DFT results

## LiPd6Pt (Fm-3m)
DFT-r2SCAN results
field gradient Vzz (Li): 0.00 ×10²¹ V/m²
field gradient Vzz (Pd): 1.94 ×10²¹ V/m²
field gradient's asymmetry (Pd): 0.82
quadrupole coupling size (Pd): 31.0 MHz
highest NQR line (Pd): 8.43 MHz
field gradient Vzz (Pt): 0.00 ×10²¹ V/m²

## C7H17NaO10 (P21)
r²SCAN+rVV10 results
field gradient Vzz (Na): -0.60 ×10²¹ V/m²
field gradient's asymmetry (Na): 0.69
quadrupole coupling size (Na): 1.52 MHz
highest NQR line (Na): 0.819 MHz

## TlCoInF₆ (C2/m)
r²SCAN+U results
field gradient Vzz (Tl): -15.2 ×10²¹ V/m²
field gradient's asymmetry (Tl): 0.29
field gradient Vzz (Co): 9.22 ×10²¹ V/m²
field gradient's asymmetry (Co): 0.52
quadrupole coupling size (Co): 93.7 MHz
highest NQR line (Co): 19.5 MHz

## Co₃NiAs₁₂ (R-3)
DFT-r2SCAN results
field gradient Vzz (Co): -2.22 ×10²¹ V/m²
field gradient's asymmetry (Co): 0.39
quadrupole coupling size (Co): 22.5 MHz
highest NQR line (Co): 4.75 MHz
field gradient Vzz (Ni): -1.91 ×10²¹ V/m²
field gradient's asymmetry (Ni): 0.00

## NiRuIr₄ (Pmmm)
DFT-r2SCAN results
field gradient Vzz (Ni): -2.92 ×10²¹ V/m²
field gradient's asymmetry (Ni): 0.32
quadrupole coupling size (Ni): 11.4 MHz
highest NQR line (Ni): 5.81 MHz
field gradient Vzz (Ru): 2.34 ×10²¹ V/m²
field gradient's asymmetry (Ru): 0.35

## Y₃NiPd₂In₃ (P-62m)
DFT-r2SCAN results
field gradient Vzz (Y): 2.27 ×10²¹ V/m²
field gradient's asymmetry (Y): 0.34
field gradient Vzz (Ni): 3.10 ×10²¹ V/m²
field gradient's asymmetry (Ni): 0.00
quadrupole coupling size (Ni): 12.1 MHz
highest NQR line (Ni): 6.07 MHz

## InRh₂Te₃ (P-3m1)
DFT-r2SCAN results
field gradient Vzz (In): -2.73 ×10²¹ V/m²
field gradient's asymmetry (In): 0.00
quadrupole coupling size (In): 50.9 MHz
highest NQR line (In): 8.49 MHz
field gradient Vzz (Te): 7.43 ×10²¹ V/m²
field gradient's asymmetry (Te): 0.72

## Ni₂Pd₂Zn₃ (R-3m)
DFT-r2SCAN results
field gradient Vzz (Ni): 0.05 ×10²¹ V/m²
quadrupole coupling size (Ni): 0.179 MHz
field gradient Vzz (Pd): -2.06 ×10²¹ V/m²
field gradient's asymmetry (Pd): 0.00

## MgFeTiO₄ (P4₁)
r²SCAN+U results
field gradient Vzz (Mg): 0.36 ×10²¹ V/m²
field gradient's asymmetry (Mg): 0.57
quadrupole coupling size (Mg): 1.74 MHz
highest NQR line (Mg): 0.493 MHz
field gradient Vzz (Fe): 16.8 ×10²¹ V/m²
field gradient's asymmetry (Fe): 0.45

## Y₇RuS₅ (Cmc2₁)
DFT-r2SCAN results
field gradient Vzz (Ru): -12.4 ×10²¹ V/m²
field gradient's asymmetry (Ru): 0.14
quadrupole coupling size (Ru): 138 MHz
highest NQR line (Ru): 41.2 MHz

## Ca₂ZrTiSi₂O₁₀ (P-1)
DFT-r2SCAN results
field gradient Vzz (Si): -1.31 ×10²¹ V/m²
field gradient's asymmetry (Si): 0.87

## BaTaV₂O₈ (P1)
r²SCAN+U results
field gradient Vzz (Ba): -12.7 ×10²¹ V/m²
field gradient's asymmetry (Ba): 0.28
quadrupole coupling size (Ba): 72.5 MHz
highest NQR line (Ba): 36.7 MHz
field gradient Vzz (Ta): -9.02 ×10²¹ V/m²
field gradient's asymmetry (Ta): 0.67

## C₂H₆N₄S (C2/c)
r²SCAN+rVV10 results
field gradient Vzz (S): 21.2 ×10²¹ V/m²
field gradient's asymmetry (S): 0.49
quadrupole coupling size (S): 35.5 MHz
highest NQR line (S): 18.4 MHz

## La₃NbSb₅ (P6₃/mcm)
r²SCAN+rVV10 results
field gradient Vzz (La): -2.20 ×10²¹ V/m²
field gradient's asymmetry (La): 0.14
quadrupole coupling size (La): 11.0 MHz
highest NQR line (La): 2.35 MHz
field gradient Vzz (Nb): -8.48 ×10²¹ V/m²
field gradient's asymmetry (Nb): 0.00

## Gd₂MnCrO₆ (P2₁/c)
r²SCAN+U results
field gradient Vzz (Gd): -14.3 ×10²¹ V/m²
field gradient's asymmetry (Gd): 0.38
quadrupole coupling size (Gd): 440 MHz
highest NQR line (Gd): 225 MHz
field gradient Vzz (Cr): -3.38 ×10²¹ V/m²
field gradient's asymmetry (Cr): 0.27

## Li2RaMnV2O8 (P-3)
r²SCAN+U results
field gradient Vzz (Mn): -0.92 ×10²¹ V/m²
field gradient's asymmetry (Mn): 0.01
quadrupole coupling size (Mn): 7.38 MHz
highest NQR line (Mn): 2.21 MHz
field gradient Vzz (V): 1.77 ×10²¹ V/m²
field gradient's asymmetry (V): 0.00